Calculated properties

| Crystal | Symmetry | Case | Theory | Formation energy of a surface O vacancy [eV] |
|---|---|---|---|---|
| Ba₇Ca₂Mn₃Nb₂O₂₀ | R3̄m | element: O, face: (0 0 1) | r2SCAN+U | 3.72 |